{"formula": "C2H4N12", "sg": "P21/c", "xc": "r²SCAN+rVV10", "energy above hull [meV/atom]": 494, "cohesive energy [eV/atom]": 4.23, "density [g/cm³]": 1.74}